compound; symmetry; system; method; remark; result; observed
alpha-lead monoxide; P4/nmm, No. 129; Ta_Pb, 1/16 substitution; rVV10; -; "calculated widest DOS gap near the Fermi level E_F 1.196 eV; calculated HOMO-LUMO gap 0.000 eV"; undoped PbO (α, P4/nmm): band gap 1.96 eV (direct)
NbRb2SeCl5; I4mm, No. 107; neutral V_Rb, 36-atom host supercell; vdW-DF-C09; -; "calculated widest DOS gap near the Fermi level E_F 1.399 eV; calculated HOMO-LUMO gap 0.000 eV"; -
GeSi7; Pmm2; Ga substituting for Si (site 2 of 5), 1 in 28; HSE06; -; "calculated widest DOS gap near the Fermi level E_F 0.625 eV; calculated HOMO-LUMO gap 0.000 eV"; -
theta-aluminium oxide; -; As_Al (4-fold site), 1/16 substitution; PBEsol; -; "calculated widest DOS gap near the Fermi level E_F 3.103 eV; calculated HOMO-LUMO gap 3.103 eV"; undoped Al2O3 (θ, C2/m): band gap 7.4 eV
AlGa2P3; P-4m2, No. 115; -; r²SCAN; -; "calculated widest DOS gap near the Fermi level E_F 1.867 eV; calculated HOMO-LUMO gap 1.867 eV"; -
α-Ga4GeO8; C2/m; S substituting for O (next to 1 Ga and 2 Ge), 1 in 24; HSE06; -; "calculated widest DOS gap near the Fermi level E_F 3.777 eV; calculated HOMO-LUMO gap 3.777 eV"; -
HfTiGe2O8; Pm; S substituting for O (site 1 of 8), 6.25% S; rev-vdW-DF2; -; "calculated widest DOS gap near the Fermi level E_F 1.251 eV; calculated HOMO-LUMO gap 1.251 eV"; -
Ge11Si5; Cm, No. 8; Sb_Ge (site 2 of 11), 9.09% Sb substitution; HSE06; -; "calculated widest DOS gap near the Fermi level E_F 0.777 eV; calculated HOMO-LUMO gap 0.000 eV"; -
Ba3SiCl2; Immm, No. 71; Te_Cl, 1/10 substitution; HSE06; -; "calculated widest DOS gap near the Fermi level E_F 0.249 eV; calculated HOMO-LUMO gap 0.000 eV"; -
CaLi4Sb2; R-3m, No. 166; Cd_Li (11-fold site), 1/28 substitution; HSE06; -; "calculated widest DOS gap near the Fermi level E_F 1.060 eV; calculated HOMO-LUMO gap 0.000 eV"; -
Zn5MgS5Se; P3m1, No. 156; P_Se, 1/4 substitution; HSE06; doubtful; calculated widest DOS gap near the Fermi level E_F 2.365 eV; -
Sn2SSe; R3m; neutral Sn vacancy (next to 3 S), 28-atom cell; rVV10; -; "calculated widest DOS gap near the Fermi level E_F 0.516 eV; calculated HOMO-LUMO gap 0.000 eV"; -